First-principles data

formula, space group, theory, remark, result
NaTbO2, I41/amd, DFT-HSE06, other calculations of this phase find no net moment, total magnetic moment per formula unit 6.0 μB
La₂CoSn₄ intermetallic, No. 38, DFT-r2SCAN, -, net magnetic moment per formula unit 0.00 μB
strontium copper rhodium oxide Sr₇Cu₈RhO₁₆, No. 139, r2SCAN+U, the magnetic order is undecided, net magnetic moment per formula unit 3.00 μB
magnesium cobalt copper oxide MgCoCuO₃, No. 31, DFT-PBEsol, doubtful; another spin order may be lower, magnetic moment 1.66 μB/formula unit
TiMoPt₆ intermetallic, No. 123, DFT (LDA), -, net moment 0.00 μB per formula unit
LaCuAl3, P4/nmm, DFT-r2SCAN, the magnetic order is undecided, net magnetic moment 0.51 μB/formula unit
Co2NiGa3, P-3m1, DFT-r2SCAN, -, magnetic moment 1.88 μB per formula unit
AsTe₂, No. 12, r2SCAN+rVV10, -, magnetic moment per formula unit 0.00 μB
silver chromium tantalum sulfide Ag₂Cr₃TaS₈, No. 166, DFT-r2SCAN, -, net magnetic moment 0.00 μB/formula unit
strontium calcium oxide SrCaO₂, No. 166, r2SCAN+rVV10, -, magnetic moment 0.00 μB per formula unit
Mn3FeTe4, P-3m1, optB88-vdW, -, net moment per formula unit 12.27 μB
Y₃MgNi₁₄ intermetallic, No. 160, DFT-r2SCAN, -, total magnetic moment 4.17 μB/formula unit